DFT results

PET-OMat-S+D3(BJ) (machine-learned potential) run on Sc5InAlN7 [No. 160] finished: incompressibility = 204 GPa
DFT-r2SCAN run on La2Pd3Ga4Sn [P-4m2] finished: incompressibility = 98 GPa
r2SCAN+U+rVV10 run on TlFeI3 [No. 62] finished: incompressibility = 24 GPa
r2SCAN+rVV10 run on Tl3SbS3 [No. 160] finished: incompressibility = 25 GPa